Simulation summary

Formula  Case  Method  Phononic part of the thermal conductivity [W/(m K)]  Isotopically pure lattice thermal conductivity [W/(m K)]  Lattice contribution to the thermal conductivity with 100 nm grains [W/(m K)]  Thermal diffusivity of the lattice [mm²/s]  Constant-volume heat capacity [MJ/(m³ K)]  Heat-capacity-weighted anharmonic linewidth (% of frequency)
olivine-type CaMnGeO4  at 600 K  r2SCAN+U  2.8  2.8  2.2  0.98  2.86  5.6